PbAsO3Br (#148) by HSE06+D3 → magnetic moment per atom 0.0 μB per atom